YBi3O6 (space group Pmn21)
functional: DFT (r2SCAN)
magnetic moment per formula unit: 0.00 μB

YNi$_2$C$_2$ (space group P4/nmm)
functional: DFT (r2SCAN)
remark: the magnetic order is undecided
magnetic moment per formula unit: 0.1 μB

NaZrS$_2$ (space group R$\bar{3}$m)
functional: DFT (r2SCAN)
net moment: 0.00 μB/formula unit

YPt$_2$Ni$_3$ (space group P6/mmm)
functional: DFT (PBEsol)
net moment: 0.89 μB/formula unit

W3OsB2 (space group Fmm2)
functional: DFT (r2SCAN)
magnetic moment: 0.00 μB per formula unit

Sr$_2$Ca$_2$P$_2$O (space group I4/mmm)
functional: DFT (r2SCAN)
magnetic moment: 0.00 μB/formula unit

Sr$_2$RhO$_4$ (space group I4/mmm)
functional: DFT (PBEsol)
magnetic moment per formula unit: 0.91 μB

Ba$_3$HgGa$_2$Al$_3$ (space group P$\bar{6}$2m)
functional: DFT (r2SCAN)
magnetic moment per formula unit: 0.01 μB

BaFe2Se3 (space group Pnma)
functional: r2SCAN+D3
remark: in its own antiferromagnetic order
magnetic moment: 0.00 μB per formula unit

KAgCl2 (space group R-3m)
functional: DFT (r2SCAN)
total spin moment: 0.00 μB/formula unit

La$_2$FePdN (space group P4/mmm)
functional: DFT (r2SCAN)
total magnetic moment per formula unit: 0.00 μB

Co$_2$Ag$_2$Ir$_3$ (space group Cm)
functional: DFT-LDA
remark: another spin order may be lower
net moment per formula unit: 3.38 μB

Sr$_3$Mo$_2$O$_7$ (space group Immm)
functional: r2SCAN+U
magnetic moment per formula unit: 0.00 μB

BaPtSn$_2$Sb (space group I4mm)
functional: DFT (r2SCAN)
total magnetic moment per formula unit: 0.00 μB

Cu$_4$TiTe$_4$ (space group P$\bar{4}$3m)
functional: DFT (r2SCAN)
magnetic moment per formula unit: 0.00 μB

Fe$_3$InSn$_2$ (space group P6/mmm)
functional: DFT (r2SCAN)
magnetic moment: 0.00 μB per formula unit

Zn4SbPBr2 (space group I-4, tetragonal)
functional: DFT (r2SCAN)
magnetic moment per formula unit: 0.00 μB

SrCa$_3$Pb$_2$Sn$_2$Po$_6$Te$_2$ (space group Fmmm)
functional: DFT (r2SCAN)
magnetic moment: 0.00 μB per formula unit

KLiZn$_2$Bi$_2$ (space group P$\bar{3}$m1)
functional: DFT (r2SCAN)
magnetic moment per formula unit: 0.00 μB

KCaBrCl4 (space group Pnma)
functional: HSEsol
net magnetic moment per formula unit: 0.00 μB

LaSbTe (space group P4/nmm)
functional: rev-vdW-DF2
magnetic moment per formula unit: 0.00 μB

MnInGaTe$_4$ (space group I$\bar{4}$)
functional: DFT-LDA
remark: not the ground state
magnetic moment: 4.98 μB/formula unit

Sr$_2$RhH$_5$ (space group I4mm)
functional: DFT (r2SCAN)
magnetic moment per formula unit: 0.00 μB

Mg$_2$CeSi$_2$ (space group P4/mmm)
functional: PBEsol+U+SOC
magnetic moment: 0.44 μB per formula unit

alpha′-CoFe
functional: AM05
total magnetic moment: 4.52 μB/formula unit

BaGeO3 (space group P212121)
functional: hybrid DFT (HSE06)
magnetic moment per formula unit: 0.00 μB

ThCoAl (space group P$\bar{6}$2m)
functional: DFT (r2SCAN)
net magnetic moment per formula unit: 0.00 μB

Li$_2$HgInF$_8$ (space group I$\bar{4}$m2)
functional: DFT (r2SCAN)
magnetic moment: 0.00 μB per formula unit

Cs4O (space group I41/amd)
functional: rev-vdW-DF2
total magnetic moment per formula unit: 0.00 μB

Ba$_7$Cr$_2$Al$_2$Ge$_9$ (space group Fmm2)
functional: DFT (PBE)
remark: another spin order may be lower
magnetic moment per formula unit: 7.48 μB

KCrF4 (space group P-62m)
functional: DFT (r2SCAN)
total spin moment: 0.00 μB/formula unit

MgCd$_3$F$_6$ (space group R32)
functional: r2SCAN+rVV10
magnetic moment per formula unit: 0.00 μB